compound	space group	functional	remark	result
SrMoO$_{4}$	P4/nbm	PET-MAD-S 1.6+D3(BJ) (machine-learned potential)	-	cell volume (12 atoms) 172.1 Å³
wurtzite ZnTe	-	r²SCAN	-	cell volume (4 atoms) 114.3 Å³
CuAgGa$_{2}$S$_{3}$Te	Cm	GGA-PBEsol	doubtful: two programs disagree under PBEsol	volume of the unit cell (16 atoms) 342.3 Å³
C$_{8}$H$_{18}$Cl$_{2}$Cu$_{2}$S$_{2}$	P2$_{1}$/c	r2SCAN+rVV10	-	unit cell volume 597.1 Å³; number of atoms in the cell 64
Ta$_{2}$PbSiGe$_{4}$	P$\bar{4}$2m	GGA-PBE	-	unit cell volume 213.9 Å³; number of formula units Z 1
In$_{3}$GaPSb$_{3}$	Pmm2	MACE-MPA-0 (machine-learned potential)	-	conventional cell volume 255.5 Å³; number of formula units Z 1
AgCrSeTe	R3m	SevenNet-0 (machine-learned potential)	-	volume of the conventional unit cell (hexagonal axes) 283.1 Å³; number of formula units Z 3; volume per atom 23.59 Å³
ordered PbHf$_{0.5}$Ti$_{0.5}$O$_{3}$	P4/mmm	GGA-PBE	-	volume of the conventional unit cell 134.6 Å³; number of atoms in the cell 10
V$_{2}$O$_{5}$	C2/m	GGA-PBEsol	-	cell volume 175.2 Å³; number of atoms in the cell 14; volume per atom 12.52 Å³
BaSr$_{2}$	P6$_{3}$/mmc	r²SCAN	-	volume of the conventional unit cell 764.0 Å³; number of formula units Z 4
WMoIrAg	Pmm2	r2SCAN+SOC	-	cell volume V 124.2 Å³; number of formula units Z 2; volume per atom 15.52 Å³
zincblende CdTe	F$\bar{4}$3m	r²SCAN	-	unit cell volume (Z = 4) 282.0 Å³
Fe$_{2}$PtNi	Pmmm	GGA-PBE	-	volume of the conventional unit cell (Z = 1) 50.85 Å³; volume per atom 12.71 Å³
In$_{2}$Al$_{5}$As$_{7}$	R3m	GGA-PBEsol	-	cell volume V (hexagonal axes) 1020 Å³; number of atoms in the cell 42
Sr$_{2}$GdOsO$_{6}$	P2$_{1}$/c	r²SCAN	-	unit cell volume 281.4 Å³; number of atoms in the cell 20; volume per atom 14.07 Å³
Ca$_{2}$AuSn	P4/mmm	r²SCAN	-	cell volume (Z = 1) 103.0 Å³